First-principles data

DFT (PBEsol) predicts that Hf4CoNi3Ge4 (I-42m) has an electronic density of states near the Fermi level (within about 0.4 eV) of 0.623 states/eV per atom.
r²SCAN+U gives CrO8S2Tl (P-3) a ΔE_hull of 0.0 meV atom⁻¹, a calculated density of 4.46 g/cm³ and an E_form (SOC) of -1.714 eV per atom.